Calculated properties

| Compound | Symmetry | Method | Remark | Pugh ratio (K/G) | Longitudinal elastic wave velocity (vl) [km/s] | Transverse sound velocity [km/s] | Average speed of sound [km/s] | Debye characteristic temperature [K] | κ_min [W m⁻¹ K⁻¹] |
|---|---|---|---|---|---|---|---|---|---|
| Sc11Ru4 | #225 | r2SCAN | metallic, and in good metals electrons carry most of the heat | 4.13 | 5.06 | 2.16 | 2.45 | 269 | 0.71 |
| FeVF6 | #148 | r2SCAN+U | - | 0.79 | 4.71 | 3.24 | 3.52 | 452 | 1.2 |
| SrCa5Pd6 | #71 | r2SCAN | metallic, and in good metals electrons carry most of the heat | 2.80 | 3.85 | 1.89 | 2.13 | 225 | 0.54 |
| Mg2AgGa3 | #25 | r2SCAN | metallic, and in good metals electrons carry most of the heat | 3.48 | 4.01 | 1.83 | 2.06 | 234 | 0.62 |
| MnPt6Sn | #123 | r2SCAN | metallic, and in good metals electrons carry most of the heat | 3.13 | 4.21 | 1.99 | 2.24 | 267 | 0.73 |
| Y2GeSi | #38 | r2SCAN | metallic, and in good metals electrons carry most of the heat | 1.35 | 5.83 | 3.56 | 3.93 | 416 | 0.91 |
| orthorhombic BaCu2S2 | - | r2SCAN | - | 2.08 | 4.61 | 2.50 | 2.79 | 309 | 0.74 |
| YHf2Ru3 | #123 | r2SCAN | metallic, and in good metals electrons carry most of the heat | 2.02 | 4.97 | 2.71 | 3.02 | 346 | 0.85 |
| Sr2AuGa | #38 | r2SCAN | metallic, and in good metals electrons carry most of the heat | 2.86 | 2.93 | 1.43 | 1.61 | 153 | 0.33 |
| Y6ScIn | P4/mmm | r2SCAN | metallic, and in good metals electrons carry most of the heat | 1.72 | 4.14 | 2.37 | 2.63 | 252 | 0.51 |
| Ba3Au4Ge2 | #12 | r2SCAN | metallic, and in good metals electrons carry most of the heat | 2.70 | 3.02 | 1.51 | 1.69 | 165 | 0.36 |
| BaAg2S2 | #164 | r2SCAN | - | 2.87 | 3.76 | 1.83 | 2.06 | 212 | 0.50 |
| Ba(O2)F | #8 | r2SCAN | - | 2.87 | 3.10 | 1.51 | 1.70 | 197 | 0.52 |
| MnPdCu2 | #123 | r2SCAN | metallic, and in good metals electrons carry most of the heat | 2.30 | 5.12 | 2.69 | 3.01 | 378 | 1.0 |
| Mg3Zr2TiN6 | #12 | r2SCAN | - | 1.38 | 8.86 | 5.38 | 5.94 | 797 | 2.2 |
| Sc8CuC4 | #87 | r2SCAN | metallic, and in good metals electrons carry most of the heat | 2.09 | 6.43 | 3.47 | 3.88 | 450 | 1.1 |